DFT results

crystal  space group  case  method  result
TlS  R-3m  -  r²SCAN+rVV10  first-neighbor distance r(Tl–S) 2.74 Å
V3Co  Pm-3n  Al substituting for V, 1 in 24  DFT-r2SCAN  ΔE_sub -0.20 eV